DFT results

Formula, Space group, Case, Method, Remark, Result
Mg3CdHf4Ni6, "Pm, monoclinic", constrained to the Mg3CdHf4Pt6 lattice, MS1, -, calculated energy band gap 0.00 eV
Mg2Ti6Zn, "I4/mmm, tetragonal", -, r2SCAN+rVV10, -, largest atom-resolved magnetic moment 0.48 μB; magnetization 0.04 T; magnitude of the spin polarization at the Fermi level 15 %; energy of the lowest non-ferromagnetic order relative to the ferromagnetic state -5 meV per magnetic atom
SrCd2Ge2, "I4/mmm, tetragonal", "neutral C at an interstitial site (C(i)), 25 atoms per supercell, pure elements as reference", r2SCAN meta-GGA, -, formation energy 2.73 eV
CuAlSe2, P42/m, -, PET-OMat-S (machine-learned potential), -, enthalpy of formation -0.55 eV per atom
ferroelectric orthorhombic HfO2 (110) on cubic ZrO2 (110), -, -, r2SCAN+rVV10 with HSE06 band edges, -, ΔEv (film relative to the substrate) -0.261 eV; ΔEc (film relative to the substrate) 0.784 eV
CoPtS4, P2/m, -, r2SCAN+rVV10, "metallic, and in good metals electrons carry most of the heat", B/G 1.70; longitudinal sound velocity vL 4.50 km s⁻¹; speed of sound (transverse waves) 2.59 km s⁻¹; average speed of sound 2.87 km s⁻¹; Debye temperature (ΘD) 337 K; minimum lattice contribution to the thermal conductivity 0.84 W/(m·K)
"Cmcm Hf3AlN(021) on Fm-3m CaO(100), fit 2", -, -, r2SCAN+rVV10, -, d_min (film–substrate) 2.04 angstrom; interfacial dipole energy 2.72 eV
CdInPS, "R3m, rhombohedral", "neutral vacancy on the Cd sublattice (V(Cd)), at the Cd-rich extreme", r2SCAN+rVV10, -, unrelaxed defect formation energy 3.86 eV